NbNF₂ in Pbca, orthorhombic by r2SCAN+rVV10 → cell volume V 421.1 Å³, number of atoms in the cell 32
Ca₂ZnAl₂GeSi₂ in P3m1, trigonal by DFT (r2SCAN) → cell volume V 171.1 Å³, number of formula units Z 1
Ni₈CrRh₁₅O₃₂ in Cm, monoclinic by r2SCAN+U → cell volume 1228 Å³, number of formula units Z 2, volume per atom 10.96 Å³
GeBiSbS₄ in I4̄m2, tetragonal by PET-OMat-S (machine-learned potential) → conventional cell volume (Z = 2) 339.3 Å³
ScZrSnN in P6₃mc, hexagonal by MACE-MPA-0 (machine-learned potential) → unit cell volume 137.8 Å³, number of atoms in the cell 8
SnSiGe2 in P31m by GFN1-xTB (tight binding) → cell volume V (12 atoms) 307.6 Å³
InGa₃P₃As in Cm, monoclinic by GFN1-xTB (tight binding) → cell volume V 373.4 Å³, number of atoms in the cell 16
BeSiAsP in Cc by r2SCAN+rVV10 → unit cell volume 282.6 Å³, number of atoms in the cell 16